* Li2Ca2Se3 (lithium calcium selenide) (space group R-3m, rhombohedral), temperature: 300, bands: hse06, carriers: holes, doping: 19: phonons at Γ and the response to a field (r2SCAN+rVV10) εs (AMSET input) 9.5, ħω_po 36 meV